Calculated properties

## Li3NbS3Se [R3m]
r²SCAN results
electron effective mass m*: 1.83 m₀

## Ca4Sn2S3O5 [Pm], +1% biaxial strain in the (001) plane, other dimensions held
WC results
electron effective mass m*: 0.31 m₀